Calculated properties

HSE06+SOC predicts that Si0.125Ge0.875/Si0.28125Ge0.71875 on Ge(001) has a conduction band step from Si0.125Ge0.875 to Si0.28125Ge0.71875 of -0.130 eV, a valence band step from Si0.28125Ge0.71875 to Si0.125Ge0.875 of 0.093 eV, a computed Eg(Si0.125Ge0.875) of 0.811 eV and a computed Eg(Si0.28125Ge0.71875) of 0.774 eV. HSE06+SOC gives CdSe/MgSeTe (Te fraction 0.375) grown on GaSb(001) a conduction band step from CdSe to MgSe0.625Te0.375 of 1.365 eV, a valence band step from MgSe0.625Te0.375 to CdSe of 0.071 eV, a computed Eg(CdSe) of 1.388 eV and a computed Eg(MgSe0.625Te0.375) of 2.824 eV. a dielectric-dependent hybrid+SOC predicts that β-(In0.125Ga0.875)2O3/β-(In0.25Ga0.75)2O3 grown on β-(In0.25Ga0.75)2O3(−201) has a conduction band step from β-(In0.125Ga0.875)2O3 to β-(In0.25Ga0.75)2O3 of 0.019 eV, a computed Eg(β-(In0.125Ga0.875)2O3) of 4.521 eV and a computed Eg(β-(In0.25Ga0.75)2O3) of 4.421 eV. HSE06+SOC predicts that AlAsSb (Sb fraction 0.5)/AlAsSb (Sb fraction 0.6875) grown on InP(001) has a conduction band step from AlAs0.5Sb0.5 to AlAs0.3125Sb0.6875 of -0.007 eV, a valence band step from AlAs0.3125Sb0.6875 to AlAs0.5Sb0.5 of -0.236 eV, a computed Eg(AlAs0.5Sb0.5) of 1.566 eV and a computed Eg(AlAs0.3125Sb0.6875) of 1.324 eV.